{"formula": "CdZr3Se3S4", "sg": "R-3", "case": "interstitial Ag", "xc": "r²SCAN+rVV10", "volume occupied by a single inserted Ag atom [Å^3]": -2.7, "difference in total cell magnetic moment (with minus without one interstitial Ag atom) [μB]": 0.00}